{"formula": "Cs2TlNiOF5", "sg": "I4mm", "xc": "r2SCAN+U", "calculated min. direct gap [eV]": 1.79, "calculated E_gap with SO coupling [eV]": 1.78}
{"formula": "Co2FeGe", "sg": "#123", "xc": "r²SCAN", "average Bader charge of Co [e]": -0.17, "average Bader charge of Fe [e]": 0.41, "average Bader charge of Ge [e]": -0.06}
{"formula": "Mg6Ga10Al", "sg": "#162", "xc": "r²SCAN", "color coordinate L*": 94, "a* coordinate in CIELAB color space": 0.00, "CIELAB b*": 0.00, "chroma C*": 1}
{"formula": "Ag4Al5", "sg": "#8", "xc": "r²SCAN", "N(E_F) [per eV per atom]": 0.30}
{"formula": "Ca2PtGe3", "sg": "#191", "xc": "r²SCAN", "d_NN(Pt–Ge) [Å]": 2.43, "d_NN(Ca–Ge) [Å]": 3.23}
{"formula": "Li3Ag9Te2", "sg": "#11", "xc": "r²SCAN", "average volume per atom [A^3/atom]": 20}
{"formula": "Ba4Bi2P", "sg": "#12", "xc": "r2SCAN+rVV10", "E above hull [meV/atom]": 77, "E_coh [eV/atom]": 3.65, "density [g/cm³]": 5.91}
{"formula": "RbMnHfF7", "sg": "#63", "xc": "HSE", "largest sphere-integrated Mn moment magnitude [μB]": 4.32}
{"formula": "Fe6IrGe", "sg": "#123", "xc": "r²SCAN", "remark": "metallic, and in good metals electrons carry most of the heat", "ratio of bulk modulus to shear modulus": 2.55, "longitudinal sound velocity [km s⁻¹]": 5.03, "shear sound velocity [km s⁻¹]": 2.55, "average sound velocity [km s⁻¹]": 2.86, "Debye characteristic temperature [K]": 366, "κ_L,min [W/(m K)]": 1.0}
{"formula": "LiYPdGe", "sg": "#216", "case": "at the lattice parameters of LiYPdSn", "xc": "HSE12s", "calculated lowest direct bandgap [eV]": 0.756}
{"formula": "Nb12Zn3Sn", "sg": "#47", "xc": "r²SCAN", "N(E_F) [per eV per atom]": 1.06}
{"formula": "Rh2O3", "sg": "Pbcn", "case": "C on O's site, site 4c at 0 0.55 0.25", "xc": "r2SCAN with HSE06 band edges", "remark": "further charges may be stable", "emission bandwidth at 300 K for hole capture by a center of charge -1 [eV]": 0.30}
{"formula": "pyrochlore Pu2Zr2O7", "xc": "r²SCAN", "E_f [eV/atom]": -3.7}
{"formula": "V4ZnC2As", "sg": "P-6m2", "xc": "r²SCAN", "average Bader charge of V [e]": 1.27, "average Bader charge of Zn [e]": -0.55, "average Bader charge of C [e]": -1.81, "average Bader charge of As [e]": -0.93}
{"formula": "Cd2OS", "sg": "I-42d", "xc": "r²SCAN", "high-frequency dielectric constant": 6.09, "lattice contribution to the static dielectric constant": 4.82, "refractive index": 2.47, "birefringence δ": 0.040, "below-gap reflectance": 0.179, "electronic contribution to the polarizability [Å³ per formula unit]": 12.2}
{"formula": "Li2CdSiSe3Te", "sg": "Cm", "xc": "r2SCAN-L", "E_f [eV/atom]": -0.8}